Calculated properties

Within HSE06, intermetallic Nb6AgHg3 (space group Amm2) is found to have a volume of the unit cell of 373.9 Å³ and a number of formula units Z of 2.
Within r2SCAN+rVV10, LaNbO4 (space group Pbcn) is found to have a conventional cell volume (24 atoms) of 346.6 Å³ and a volume per atom of 14.44 Å³.